Compound; Symmetry; Functional; Result
ZnBeTe₂; Cm; r2SCAN+rVV10; "rms vibrational amplitude of Te in the a direction at 298 K 0.094 Å; rms displacement of Te along the b axis at 298 K 0.098 Å; rms displacement of Te along c at 298 K 0.097 Å"
WMoSe₄; P-6m2; r2SCAN+rVV10; "rms displacement of W along c at 298 K 0.077 Å; root-mean-square displacement of tungsten perpendicular to the c axis at 298 K 0.061 Å; rms displacement of Mo along c at 298 K 0.079 Å; root-mean-square displacement of molybdenum perpendicular to the c axis at 298 K 0.063 Å; rms displacement of Se along c at 298 K 0.082 Å; root-mean-square displacement of selenium perpendicular to the c axis at 298 K 0.073 Å"
Sr₂CuO₂I₂; I4/mmm; r2SCAN+rVV10; "rms displacement of Sr along c at 298 K 0.104 Å; root-mean-square displacement of strontium perpendicular to the c axis at 298 K 0.085 Å; rms displacement of Cu along c at 298 K 0.107 Å; root-mean-square displacement of copper perpendicular to the c axis at 298 K 0.071 Å; rms displacement of O along c at 298 K 0.114 Å; root-mean-square displacement of oxygen perpendicular to the c axis at 298 K 0.083 Å"
Y₂NiTiO₆; P2₁/c; r2SCAN+U; "rms vibrational amplitude of Ti in the a direction at 298 K 0.062 Å; rms displacement of Ti along the b axis at 298 K 0.063 Å; rms displacement of Ti along c at 298 K 0.062 Å; rms vibrational amplitude of O in the a direction at 298 K 0.075 Å; rms displacement of O along the b axis at 298 K 0.073 Å; rms displacement of O along c at 298 K 0.076 Å"
NiGaAlO₄; Imma; r2SCAN+U; "rms vibrational amplitude of Al in the a direction at 298 K 0.063 Å; rms displacement of Al along the b axis at 298 K 0.057 Å; rms displacement of Al along c at 298 K 0.057 Å; rms vibrational amplitude of O in the a direction at 298 K 0.064 Å; rms displacement of O along the b axis at 298 K 0.063 Å; rms displacement of O along c at 298 K 0.062 Å"
YFeSi; P4/nmm; r²SCAN; "rms displacement of Y along c at 298 K 0.077 Å; root-mean-square displacement of yttrium perpendicular to the c axis at 298 K 0.073 Å; rms displacement of Fe along c at 298 K 0.071 Å; root-mean-square displacement of iron perpendicular to the c axis at 298 K 0.085 Å; rms displacement of Si along c at 298 K 0.091 Å; root-mean-square displacement of silicon perpendicular to the c axis at 298 K 0.074 Å"
K2NaGaP2; Ibam; r2SCAN+rVV10; "rms vibrational amplitude of K in the a direction at 298 K 0.149 Å; rms displacement of K along the b axis at 298 K 0.138 Å; rms displacement of K along c at 298 K 0.154 Å; rms vibrational amplitude of Na in the a direction at 298 K 0.117 Å; rms displacement of Na along the b axis at 298 K 0.148 Å; rms displacement of Na along c at 298 K 0.118 Å"
2H-moly disulfide; P6₃/mmc; r2SCAN+rVV10; "rms displacement of Mo along c at 298 K 0.076 Å; root-mean-square displacement of molybdenum perpendicular to the c axis at 298 K 0.057 Å; rms displacement of S along c at 298 K 0.080 Å; root-mean-square displacement of sulfur perpendicular to the c axis at 298 K 0.072 Å"
sodium aluminum dioxide; Pna2₁; r²SCAN; "rms vibrational amplitude of O in the a direction at 298 K 0.093 Å; rms displacement of O along the b axis at 298 K 0.084 Å; rms displacement of O along c at 298 K 0.092 Å"
Pr₂ThS₅; Pnma; r²SCAN; "rms vibrational amplitude of S in the a direction at 298 K 0.092 Å; rms displacement of S along the b axis at 298 K 0.088 Å; rms displacement of S along c at 298 K 0.087 Å"
InGeO₃; P-31m; r²SCAN; "rms displacement of In along c at 298 K 0.094 Å; root-mean-square displacement of indium perpendicular to the c axis at 298 K 0.064 Å; rms displacement of Ge along c at 298 K 0.064 Å; root-mean-square displacement of germanium perpendicular to the c axis at 298 K 0.067 Å; rms displacement of O along c at 298 K 0.095 Å; root-mean-square displacement of oxygen perpendicular to the c axis at 298 K 0.078 Å"
X2-scandium monosilicate; -; r²SCAN; "rms vibrational amplitude of O in the a direction at 298 K 0.084 Å; rms displacement of O along the b axis at 298 K 0.084 Å; rms displacement of O along c at 298 K 0.086 Å"
strontium tellurate; Pbcn; r²SCAN; "rms vibrational amplitude of Sr in the a direction at 298 K 0.087 Å; rms displacement of Sr along the b axis at 298 K 0.085 Å; rms displacement of Sr along c at 298 K 0.118 Å; rms vibrational amplitude of Te in the a direction at 298 K 0.082 Å; rms displacement of Te along the b axis at 298 K 0.075 Å; rms displacement of Te along c at 298 K 0.065 Å"
GeB₃; Imma; r²SCAN; "rms vibrational amplitude of Ge in the a direction at 298 K 0.072 Å; rms displacement of Ge along the b axis at 298 K 0.056 Å; rms displacement of Ge along c at 298 K 0.062 Å; rms vibrational amplitude of B in the a direction at 298 K 0.061 Å; rms displacement of B along the b axis at 298 K 0.061 Å; rms displacement of B along c at 298 K 0.061 Å"
Ag6V2O5(AsO4)2; C2/c; r²SCAN; "rms vibrational amplitude of As in the a direction at 298 K 0.095 Å; rms displacement of As along the b axis at 298 K 0.107 Å; rms displacement of As along c at 298 K 0.091 Å; rms vibrational amplitude of O in the a direction at 298 K 0.124 Å; rms displacement of O along the b axis at 298 K 0.135 Å; rms displacement of O along c at 298 K 0.121 Å"
Gd₃WO₆Cl₃; P6₃/m; r²SCAN; "rms displacement of Gd along c at 298 K 0.075 Å; root-mean-square displacement of gadolinium perpendicular to the c axis at 298 K 0.077 Å; rms displacement of W along c at 298 K 0.058 Å; root-mean-square displacement of tungsten perpendicular to the c axis at 298 K 0.059 Å; rms displacement of O along c at 298 K 0.079 Å; root-mean-square displacement of oxygen perpendicular to the c axis at 298 K 0.082 Å"